First-principles data

With r2SCAN, we obtain for cubic Tl2BaO4 in #227 a V/N of 17.6 Å³/atom. With r2SCAN, we obtain for triclinic Ba4CrCoAs4 in #2 a V/N of 30.3 Å³/atom.